- YSi₂(112̄0) (P6/mmm)/Al₂O₃(0001) (R3̄c): r²SCAN+rVV10 shortest nearest-neighbour distance across the interface 2.33 angstrom, interfacial dipole shift 0.14 eV
- NiO [I4/mmm], spins up-up-down: MS-PBEl (remark: doubtful) magnetic energy difference E − E(FM start) -135.6 meV per Ni atom
- W₂IrNiCu₂Al₂ [P4̄m2]: PBEsol lowest optical phonon frequency at Γ (imaginary shown as negative) 32.28 cm⁻¹
- chalcopyrite CuAlSe2 [I-42d]: r²SCAN+rVV10 net magnetic moment μ 0.00 μB per atom
- CoPdNi₄ [Cmmm]: PBEsol+SOC net magnetic moment μ 0.79 μB per atom
- NaMnInF₆ [P4₂nm], (110)-oriented surface: r²SCAN+U surface IP 6.82 eV
- Ti₁₀PdSb₅ [C2], neutral interstitial carbon (Cᵢ), 32-atom cell, from the pure elements: r²SCAN+D3(BJ)-ATM defect formation enthalpy ΔHf 1.07 eV
- NiCo₃Te₈ [R3̄m]: r²SCAN+rVV10 K0 45 GPa
- Ti4WSi5As5 [P4/n]: r2SCAN net magnetic moment μ 0.00 μB per atom
- Fe₃RhPd₂ [Cmmm]: PBEsol calculated band gap 0.00 eV
- I4/mmm MoSi2(001) on C2/c SrSiO3(11-1): r²SCAN+rVV10 with HSE06 band edges (remark: this method failed a lab check: a barrier's change between two metals on one substrate) electron Schottky barrier 1.55 eV, hole Schottky barrier 4.90 eV
- C6H5Br3Se [C2/c]: r²SCAN+rVV10 shifted to the HSE06 gap calculated E_onset − Eg 0.11 eV, direct absorption onset at α = 10 μm⁻¹ 2.61 eV, direct optical absorption coefficient α at λ = 589 nm 0.00 per μm, ideal PCE at 0.5 μm absorber thickness (direct transitions only) 12.7 %